First-principles data

Formula & Symmetry & Case & Theory & Result \\
\hline
HfTi3Se & Pnma & - & r2SCAN & calculated band gap with spin-orbit coupling 0.00 eV \\
TaNbSe3 & Ama2 & - & HSE06 & calculated band gap with spin-orbit coupling 0.00 eV \\
SrBi5O9 & P1 & - & r2SCAN+rVV10 & calculated band gap with spin-orbit coupling 0.00 eV \\
Tl3PuBr8 & C222 & - & r2SCAN+rVV10 & calculated band gap with spin-orbit coupling 0.00 eV \\
CdSnxSi1−xP2 (x = 0.633) & I-42d & statistically disordered mixed crystal & HSE06 & calculated band gap with spin-orbit coupling 1.68 eV \\
Hf2Pd4Au3 & C2/m & - & r2SCAN & calculated band gap with spin-orbit coupling 0.00 eV \\
Li2Tl2IrO6 & C2/m & - & r2SCAN & calculated band gap with spin-orbit coupling 0.00 eV \\
Tl2HgPtBr6 & Fm-3m & - & HSE06 & calculated band gap with spin-orbit coupling 0.00 eV \\
MgPd3Pt6 & P21/m & - & r2SCAN & calculated band gap with spin-orbit coupling 0.00 eV \\
La2Ni3PtGa4 & P-4m2 & - & r2SCAN & calculated band gap with spin-orbit coupling 0.00 eV \\
In5.25Ga1.75Te10 & R32 & statistically disordered mixed crystal & HSE06 & calculated band gap with spin-orbit coupling 1.70 eV; calculated least direct gap 1.79 eV; calculated gap bowing -0.06 eV \\
Sc4PtGa3 & Pmm2 & - & r2SCAN & calculated band gap with spin-orbit coupling 0.00 eV \\
Pt2GaSi & Pmmn & - & r2SCAN & calculated band gap with spin-orbit coupling 0.00 eV \\
ordered Sr0.2Ca0.8O & C2/m & temperature: 300, carriers: electrons, doping: 19 & r2SCAN's bands with HSE06's correction to the gap (with spin-orbit coupling) & calculated band gap with spin-orbit coupling 5.15 eV \\
Ti5NbSn3 & P63/mcm & - & r2SCAN & calculated band gap with spin-orbit coupling 0.00 eV \\
Ni7PtAs2 & I4/mmm & - & r2SCAN & calculated band gap with spin-orbit coupling 0.00 eV \\
Ca4Y4Mn3SnNb4O24 & P1 & - & HSE06 & calculated band gap with spin-orbit coupling 2.44 eV \\
Ni5Te4 & I4/m & - & r2SCAN & calculated band gap with spin-orbit coupling 0.00 eV \\
spinel Yb2FeS4 & - & - & r2SCAN & calculated band gap with spin-orbit coupling 0.00 eV \\
BaBi3Fe3TiO12 & R3 & - & HSE06 & calculated band gap with spin-orbit coupling 3.49 eV \\
La2Ir3Si & R-3m & - & r2SCAN & calculated band gap with spin-orbit coupling 0.00 eV \\
K4Pu3ZrSe8 & R-3m & - & r2SCAN+rVV10 & calculated band gap with spin-orbit coupling 0.00 eV \\
PtZn7 & Fm-3m & - & r2SCAN & calculated band gap with spin-orbit coupling 0.00 eV \\
Cu2InS3 & Cc & - & HSE06 & calculated band gap with spin-orbit coupling 0.00 eV \\